F-site S (S(F)) in SrZnF4 in I41/a, no. 88 was studied in r²SCAN with HSE06 band edges (remark: further charges may be stable), where its 0–0 transition energy for electron capture starting from charge state 0 equals 3.87 eV, its Franck–Condon shift for electron capture at charge 0 equals 1.70 eV, its avg. phonon energy (e⁻ capture at q = 0) equals 34 meV, its lower limit of the Huang-Rhys parameter for electron capture at q = 0 equals 50.6, its classical barrier for nonradiative electron capture in the 0 charge state equals 0.70 eV and its peak photon energy emitted if electron capture by the 0 charge state is radiative equals 2.18 eV.